Computed values

r²SCAN gives NaZrNbSi2As2 (Pmm2, #25) (non-spin-polarized) a formation energy per atom of -0.7 eV per atom. r²SCAN gives Cd3Se2S (Cc, #9) a formation energy per atom of -0.8 eV per atom. r²SCAN+U predicts that Cs2KMn3F12 (C2/c) has a formation energy per atom of -3.0 eV per atom. r²SCAN predicts that barium gallate (C2, #5) has a formation energy per atom of -2.3 eV per atom. r²SCAN+rVV10 gives Ba2YAlTe5 (Cmc2_1, #36) a formation energy per atom of -1.6 eV per atom. PBEsol predicts that gallium(III) telluride (I4_1md, #109) has a formation energy per atom of -0.2 eV per atom. When Ga2Te3 (F-43m) is measured, the formation enthalpy is -193 kJ/mol (298 K, calorimetry). PET-MAD-S 1.6 (machine-learned potential) predicts that AlGa3P2Sb2 (Pm, #6) has a formation energy per atom of -0.3 eV per atom. r²SCAN predicts that Ta3Mn8Ga (P3m1, #156) has a formation energy per atom of -0.1 eV per atom. BLYP gives PbZr3 (I4/mmm, #139) (remark: doubtful: it includes the strain energy of another functional's geometry) a formation energy per atom of -0.1 eV per atom. r²SCAN predicts that V2NiRh3 (Cmmm) has a formation energy per atom of -0.4 eV per atom. rSCAN gives TiNiGe (Pnma, #62) (remark: doubtful: it includes the strain energy of another functional's geometry) a formation energy per atom of -0.7 eV per atom. r²SCAN predicts that CoPd4Ag (P4/mmm, #123) has a formation energy per atom of 0.0 eV per atom. LDA gives Nb2Se5 (C2/m, #12) (remark: doubtful: it includes the strain energy of another functional's geometry) a formation energy per atom of -0.4 eV per atom. HSE06 gives NiAu2Ga (Pmmm, #47) a formation energy per atom of 0.0 eV per atom. r²SCAN predicts that CuAlSnS4 (Imma, #74) has a formation energy per atom of -0.8 eV per atom. r²SCAN gives Rb2NaRuF6 (Fm-3m, #225) a formation energy per atom of -2.7 eV per atom.